First-principles data

Q: What does DFT-r2SCAN give for NpPuN₃ (space group C2/m)?
A: The resistivity times mean free path along worst axis is 102 ×10⁻¹⁶ Ω m² and the spin polarisation of current is 100 %.

Q: What does DFT-r2SCAN give for La₆InSn (space group P4/mmm)?
A: The resistivity times mean free path along worst axis is 16.7 ×10⁻¹⁶ Ω m² and the spin polarisation of current is 0.0 %.